Simulation summary

[r2SCAN+U+rVV10] monoclinic manganese pyroarsenate (space group C2/m): magnetic moment = 0.00 μB/formula unit
[BEEF-vdW] tetragonal Ti4FeCo3 (space group P4/mmm): net moment = 2.46 μB/formula unit
[r2SCAN+rVV10] rhombohedral Mg2TeS (space group R3m): magnetic moment = 0.00 μB per formula unit
[revTPSS] hexagonal FeNi (space group P-6m2): total magnetic moment = 3.32 μB/formula unit
[r2SCAN meta-GGA] rhombohedral Tb2Ir3Cu (space group R-3m) (remark: 4f moments left out): net magnetic moment = 0.00 μB per formula unit
[r2SCAN+rVV10] rhombohedral Bi2ThO5 (space group R-3m): magnetic moment per formula unit = 0.00 μB
[HSE06 hybrid DFT] tetragonal SrMgBe4N4 (space group P4/mcc): total magnetic moment = 0.00 μB/formula unit
[HSE06+D3] CdI2-type SiS2 (space group P-3m1): net moment = 0.00 μB/formula unit
[HSE06+D3] trigonal SnAs4S7 (space group P-3m1): magnetic moment = 0.00 μB/formula unit
[r2SCAN+rVV10] rock-salt ytterbium telluride: total spin moment = 0.00 μB/formula unit
[r2SCAN+rVV10] tetragonal Tl2PbCl4 (space group I-42d): magnetic moment per formula unit = 0.00 μB
[r2SCAN meta-GGA] orthorhombic BaGaF5 (space group P2_12_12_1): magnetic moment = 0.00 μB per formula unit
[r2SCAN meta-GGA] orthorhombic MnIr(CN)3 (space group Cmcm): magnetic moment = 0.00 μB per formula unit
[DFT (PBEsol)] cubic Ti3VN4 (space group Pm-3m) (remark: other calculations of this phase find no net moment): magnetic moment per formula unit = 0.69 μB
[r2SCAN+SOC] CrIn (space group Fd-3m): total spin moment per formula unit = 0.00 μB
[r2SCAN+rVV10] IrBi2 (space group P21/c): net magnetic moment = 0.00 μB per formula unit
[AM05] monoclinic Ca4MnFeN4 (space group Cm) (remark: not the ground state): magnetic moment per formula unit = 2.84 μB
[r2SCAN+rVV10] tetragonal Hf2GaSb3 (space group P-4m2): total magnetic moment = 0.00 μB/formula unit
[r2SCAN+SOC] tetragonal LaCoSi (space group P4/nmm): net magnetic moment = 0.32 μB per formula unit
[r2SCAN meta-GGA] monoclinic TiNbCrMnNi (space group P2_1/m): magnetic moment per formula unit = 0.27 μB
[r2SCAN meta-GGA] tetragonal BaMn2Sb2 (space group I4/mmm): magnetic moment = 0.00 μB per formula unit
[r2SCAN meta-GGA] tetragonal WMo3Si8 (space group P4/mmm): magnetic moment = 0.00 μB per formula unit
[r2SCAN meta-GGA] TmSc3O6 (space group P-1) (remark: 4f moments left out): magnetic moment = 0.00 μB per formula unit
[PBE+U] orthorhombic CaMgFe4O8 (space group Pmn2_1): magnetic moment = 0.00 μB per formula unit